[PBEsol+DMFT] Mo2S3Se in Pm, no. 6: electronic specific heat coefficient = 2.052 mJ/(mol K²)